DFT results

r²SCAN+rVV10 predicts that Ba3PI2 (space group C2/m) has an electronic density of states N(E_F) with SO coupling of 0.41 per eV per atom.

r²SCAN+rVV10 predicts that Au3F8 (010) (space group P21/c) (terminated by F over Au) has a site-projected magnetic moment of the outermost Au atoms of 0.01 μB.

r2SCAN gives Pd29Se4 (space group P-42m) (remark: the magnetic order is undecided) a net magnetic moment μ of 0.22 μB/atom.

r2SCAN gives GaTaO4 (001) (space group C2/m) (terminated by O over O and GaO, from the bulk band edges) a CBM depth below vacuum of 3.04 eV.

HSE06 predicts that a nitrogen-on-germanium substitution (NGe) in antiperovskite Sr3GeO (space group Pnma) has a charge-state transition level (+1/0) referenced to the VBM of 0.40 eV, a charge-state transition level (+1/0) under the CBM of 0.33 eV, a charge-state transition level (0/−1) referenced to the VBM of 0.72 eV and a charge-state transition level (0/−1) under the CBM of 0.01 eV.

r2SCAN predicts that delafossite-type NdCuO2 (remark: 4f levels left out) has an energy above the convex hull of 38 meV atom⁻¹ and a ρ of 5.78 g/cm³.

revPBE+D3 gives GaP a static dielectric constant ε_0 of 12.0. Experimentally, it has a static permittivity of 11.1 (zincblende, 300 K).

r2SCAN predicts that ZrCu3Ge2 (space group C2/m) has an average atomic basin volume of zirconium from Bader analysis of 15.2 Å^3, an average atomic basin volume of copper from Bader analysis of 12.5 Å^3 and an average atomic basin volume of germanium from Bader analysis of 18.1 Å^3.

rVV10 predicts that C2H6Se6 (space group P21/c) (uniaxial [010] strain of -1.5%, laterally clamped) has an electron effective mass of 1.25 m_0.

r2SCAN predicts that BaMgGa2Al (space group I-4m2) has a formation energy of -0.43 eV atom⁻¹.

r²SCAN shifted to the HSE06 gap predicts that Y3Ga5SnO14 (space group P321) has a long-wavelength refractive index of 1.87, an electronic dielectric constant of 3.49, a refractive index n (λ = 589 nm) of 1.90, an optical anisotropy Δn in the long-wavelength limit of 0.039, a birefringence at 589 nm of 0.040 and an Abbe number of 45.

r²SCAN+rVV10 gives a neutral vacant silicon site (VSi) in ZrSiTe (space group P4/nmm) (Si-rich regime) an unrelaxed E_form of 2.53 eV and a change in net magnetisation of 0.0 μB.